Simulation summary

## MgPtAu2O4 [P2/m]
r2SCAN results
elastic stiffness C11: 187 GPa
elastic stiffness C12: 79.7 GPa
elastic stiffness C13: 133 GPa
elastic stiffness C22: 237 GPa
elastic stiffness C23: 123 GPa
elastic stiffness C33: 394 GPa

## HfZn3 [P63/mmc, hexagonal]
r2SCAN results
cell volume per atom: 15.6 A^3/atom